First-principles data

Q: What does r²SCAN+rVV10 with HSE06 band edges give for antisite Te on the Cd sublattice in tetragonal Cd2TeSe (I-42d) (in the growth limit that most favours this defect)?
A: The formation energy with Fermi level in mid gap is 1.59 eV.